Calculated properties

Formula & Space group & System & Method & Remark & Mean in-plane tensile surface stress [N/m] \\
\hline
Ag2HgSnSe4 & Pmn21 & (100) surface, ending in Ag (out of AgSe) over Se (out of AgSe) and HgSnSe2 & r2SCAN+rVV10 & - & 0.4 \\
Sc3Te4 & C2/m & (20-1) surface, ending in Te over Sc & r2SCAN+rVV10 & - & 0.5 \\
CaZnFe(AsO$_4$)$_2$(O$_2$) & No. 2 & (001) surface plane, top layer a half-occupied layer of CaO$_2$, then As & r2SCAN+U & - & 0.4 \\
CdZnSe$_2$ (11-20) & No. 160 & top layer CdZnSe$_2$, then CdZnSe$_2$ & r2SCAN+rVV10 & - & 0.5 \\
Rb$_4$CuSi$_2$O$_7$ (1-21) & No. 2 & top layer O (out of SiO), then Si (out of SiO) and RbO & r2SCAN & - & -0.3 \\
PrMoO$_4$Br (001) & No. 2 & top layer O, then Br and Mo & r2SCAN & 4f levels left out & 1.0 \\
Ti$_2$GeN (10-11) & No. 194 & top layer a half-occupied layer of N, then Ge & r2SCAN & - & 2.1 \\
SrCaGa$_2$N$_2$ (100) & No. 99 & top layer a half-occupied layer of CaGaN, then SrGaN & r2SCAN & - & 0.3 \\
Ti$_4$CrC$_5$ (0001) & No. 166 & top layer a half-occupied layer of Cr, then C & r2SCAN & - & -1.6 \\
BaTl2 & P63/mmc & (0001) surface, ending in half a plane of Ba over Tl & r2SCAN & - & 0.1 \\